DFT results

Nb2Ru2CN3 (space group P2/m) was studied in DFT (r2SCAN), where its volume of the conventional unit cell equals 82.70 Å³, its number of atoms in the cell equals 8 and its volume per atom equals 10.34 Å³.
CaMgHf2P4 (space group P4/mmm) was studied in DFT (r2SCAN), where its volume of the conventional unit cell equals 154.5 Å³, its number of formula units Z equals 1 and its volume per atom equals 19.31 Å³.
Sr5TeSe4 (space group I4/mmm) was studied in hybrid DFT (HSE06), where its volume of the conventional unit cell equals 644.5 Å³, its number of formula units Z equals 2 and its volume per atom equals 32.23 Å³.
Ni9SbAs2 (space group P4/mmm) was studied in DFT (r2SCAN), where its volume of the conventional unit cell equals 140.8 Å³ and its number of formula units Z equals 1.
Within r²SCAN+U, Sr16TiV7O32 (space group P4/mmm) is found to have a volume of the conventional unit cell of 747.0 Å³, a number of atoms in the cell of 56 and a volume per atom of 13.34 Å³.
Within DFT (r2SCAN), MgAg6Al3 (space group P2_1/m) is found to have a volume of the conventional unit cell of 333.6 Å³, a number of formula units Z of 2 and a volume per atom of 16.68 Å³.
Mg2CuScS4 (space group I-42m) was studied in DFT-PBEsol, where its volume of the conventional unit cell (16 atoms) equals 343.6 Å³.
BaSr2ZrAl2O9 (space group P-3m1) was studied in HSEsol, where its volume of the conventional unit cell equals 179.2 Å³ and its number of formula units Z equals 1.